DFT results

compound	space group	method	computed onset above band gap [eV]	onset of direct absorption at 10 per μm [eV]	direct absorption at 589 nm [per μm]	efficiency of an ideal solar cell 0.5 μm thick by direct absorption [%]
triclinic SrSe4Br6	P-1, No. 2	r2SCAN+rVV10 shifted to the HSE06 gap	0.11	2.71	0.00	11.9
orthorhombic Ba2MgBiSb	Cmc21, No. 36	r2SCAN shifted to the HSE06 gap+SOC	0.21	1.73	23	24.4